* monoclinic Ge₂As₂STe₄ (Cm): DFT-PBEsol cell volume V (18 atoms) 473.1 Å³, volume per atom 26.28 Å³
* orthorhombic sodium silver bismuth telluride NaAg₂BiTe₄ (Fmm2): PET-OMAD-S (machine-learned potential) cell volume V 1133 Å³, number of atoms in the cell 32
* rhombohedral HgPb₃Se₃Te (R3m): MACE-MPA-0 (machine-learned potential) unit-cell volume (hexagonal axes, 24 atoms) 831.5 Å³, volume per atom 34.65 Å³
* tetragonal intermetallic Y₃MoRu₄ (P4/mmm): HSEsol cell volume 140.5 Å³, number of atoms in the cell 8, volume per atom 17.56 Å³
* triclinic C₁₄H₁₉NO₃S (P1̄): r2SCAN+rVV10 unit cell volume 624.7 Å³, number of formula units Z 2
* tetragonal lanthanum ruthenium cobalt boride LaRuCoB₂ (I4̄m2): r2SCAN+rVV10 unit cell volume 144.3 Å³, number of atoms in the cell 10
* cubic intermetallic TaPd₇ (Fm3̄m): mBEEF unit cell volume (32 atoms) 473.7 Å³, volume per atom 14.80 Å³
* Ca7Pd3 (P63mc): DFT-r2SCAN unit-cell volume 590.8 Å³, number of formula units Z 2